Calculations on LuThPt (Cmcm) with r2SCAN meta-GGA yield a mass density of 13.19 g cm⁻³, a cohesive energy per atom of 6.16 eV atom⁻¹ and a total density of states (TDOS) at E_F of 0.81 per eV per atom.

Calculations on SiPN3 (C2/c) with HSE06 hybrid DFT yield a calculated electronic band gap of 3.10 eV.

With PBEsol+U, we obtain for Cu2CoSnS4 (Fmm2) a net spin moment of 0.00 Bohr magnetons per atom.

Calculations on Mn2B (P-62m) with r2SCAN meta-GGA yield a mass density of 6.95 g cm⁻³, a cohesive energy per atom of 4.43 eV atom⁻¹ and a total density of states (TDOS) at E_F of 0.457 per eV per atom. Experiment gives Mn2B (phase not stated) a density of 7.2 g/cm³.